Simulation summary

La₆AsSe₅ (space group C2/m, no. 12) was studied in r²SCAN+rVV10, where its unscreened intraband plasma energy equals 4.75 eV, its minimum unscreened ħω_p over polarizations equals 4.61 eV, its lowest volume plasmon energy Ep equals 11.39 eV, its solar-weighted absorptance of an optically thick sample equals 49 %, its T_vis of a 10 nm film equals 74 % and its spectral extent of optical hyperbolicity equals 0.00 eV.

BaAuZnGa2 (space group I-4m2) was studied in r2SCAN, where its EFG tensor eigenvalue Vzz for Ba equals 0.39 ×10²¹ V/m², its electric field gradient asymmetry η at the barium nucleus equals 0.00, its abs(CQ) for Ba equals 2.20 MHz, its highest ν_NQR(Ba) equals 1.10 MHz, its EFG tensor eigenvalue Vzz for Zn equals -0.99 ×10²¹ V/m² and its electric field gradient asymmetry η at the zinc nucleus equals 0.00.

LaBi₅O₉ (space group Cm, no. 8) was studied in r2SCAN, where its switching energy barrier ΔE (upper limit) equals 107 meV/atom, its upper limit on the depth of the polar energy well equals 7.2 meV/atom, its upper bound on the ideal switching field equals 76.0 MV/cm and its E_nonpolar − E_polar equals 18.0 meV/atom.

Within r2SCAN, Mn₂Fe (space group Cmcm, no. 63) is found to have a largest on-site spin moment (sphere-integrated) of 3.38 Bohr magnetons.

Pt2Cu3Ga (space group Pmm2) was studied in r2SCAN, where its color coordinate L* equals 82, its a* value equals -2, its b* coordinate in CIELAB colour space equals 6 and its metric chroma C*ab equals 6.

Within r²SCAN+rVV10, Rb2SrNpTe4 (space group P2/m) is found to have a m*h,a of 0.42 m_0 and a hole effective mass along [010] of 3.0 m_0.

BaSrHgAs₂ (space group Cmc2₁, no. 36) was studied in r²SCAN+rVV10, where its convex hull distance ΔE_hull equals 0.0 meV/atom, its energy of cohesion equals 3.32 eV atom⁻¹, its calculated density equals 6.39 g/cm³ and its ΔHf (incl. SOC) equals -1.123 eV atom⁻¹.

Within HSE06 with spin–orbit coupling, 1T-HfSe₂ (space group P3̄m1, no. 164) is found to have an intrinsic electrical conductivity in the a direction divided by the relaxation time at 600 K of 0.0013 ×10¹⁸ per Ω m s, an intrinsic electrical conductivity in the a direction divided by the relaxation time at 900 K of 0.054 ×10¹⁸ per Ω m s, an undoped electrical conductivity over relaxation time along the c axis at 600 K of 0.00041 ×10¹⁸ per Ω m s and an undoped electrical conductivity over relaxation time along the c axis at 900 K of 0.018 ×10¹⁸ per Ω m s.

GaSb/In0.125Al0.875Sb on InAs(001) was studied in HSE06 with spin–orbit coupling, where its barrier height for electrons going from GaSb to In₀.₁₂₅Al₀.₈₇₅Sb equals 0.372 eV, its barrier height for holes going from GaSb to In₀.₁₂₅Al₀.₈₇₅Sb equals 0.333 eV, its calculated energy gap of GaSb equals 0.610 eV and its calculated energy gap of In₀.₁₂₅Al₀.₈₇₅Sb equals 1.315 eV.

K₂PdSe₂ (space group Immm, no. 71) was studied in PBEsol+DMFT, where its largest local d moment surviving at long times in the paramagnet equals 0.000 Bohr magnetons and its largest instantaneous d-shell magnetic moment equals 0.771 Bohr magnetons.

Within r2SCAN, Mg₃PdSn (space group Pmma, no. 51) is found to have a calculated band gap Eg of 0.00 eV.

Mo₂CdC (space group R3m, no. 160) was studied in PET-OMAD-S (machine-learned potential), where its E_form equals 0.00 eV atom⁻¹.

FeNi₄Ru (space group P1̄, no. 2) was studied in r2SCAN, where its net magnetization equals 1.07 μB per atom.

Within Meep, on r²SCAN+U with the gap of HSE06, β′-LiNiPO₄ is found to have a wire grid polariser extinction ratio (ER) at 193 nm of 5.9 dB and a wire-grid pass-axis transmission (193 nm) of 67 %.

Within r2SCAN, Sc₂Fe₂Ge₂C (space group C2/m, no. 12) is found to have a density of states at the Fermi level of 0.35 per eV per atom.

Within r2SCAN, LiAgF₂ (space group R3̄m, no. 166) is found to have a calculated direct gap Eg,dir of 3.568 eV.

Within r²SCAN+rVV10, C₃₀H₃₄ (space group P1̄, no. 2) is found to have a convex hull distance ΔE_hull of 145 meV/atom, an energy of cohesion of 4.88 eV atom⁻¹ and a calculated density of 1.20 g/cm³.

Within RPBE, the (101̄4) facet of YPaC₂ (space group R3̄m, no. 166) is found to have an adsorption energy of atomic nitrogen at the GGA-RPBE level of -0.83 eV.

Within r2SCAN, WSb₂O₆ (space group P2₁, no. 4) is found to have a W 5d orbital occupancy per atom of 3.1, a DOS-weighted average of E − E_VBM over occupied W 5d states of -5.01 eV, a Sb 5s orbital occupancy per atom of 1.6, a DOS-weighted average of E − E_VBM over occupied Sb 5s states of -5.80 eV, a Sb 5p orbital occupancy per atom of 1.5 and a DOS-weighted average of E − E_VBM over occupied Sb 5p states of -3.52 eV.

Ti₄CuZn₅ (space group P4/mmm, no. 123) was studied in r2SCAN, where its ε2^inter(3 eV) equals 16 and its ε2^inter(5 eV) equals 8.7.

a fcc Rh(111)/rock-salt NaI(100) Schottky contact was studied in r²SCAN+rVV10 with HSE06 band edges (remark: this method failed a lab check: a barrier's change between two metals on one substrate), where its Schottky barrier Φn equals 1.64 eV and its Schottky barrier Φp equals 2.82 eV.

Within r2SCAN, CoIr3 (space group Pmmn) is found to have an E_form of 0.04 eV atom⁻¹.

Within MACE-MPA-0 (machine-learned potential), Ir3Ni5 (space group Cmmm) is found to have a cell volume per atom of 12.4 Å3/atom.

Within r2SCAN, La₂MnPt₆B (space group R3̄m, no. 166) is found to have a mean Bader charge on lanthanum atoms of 1.69 e, a mean Bader charge on manganese atoms of 0.82 e, a mean Bader charge on platinum atoms of -0.75 e and a mean Bader charge on boron atoms of 0.33 e.